r²SCAN run on Pt₄Ca₂GeAs₃ (P4̄m2) finished: ρλ figure of merit along the worst transport axis = 19.4 ×10⁻¹⁶ Ω m²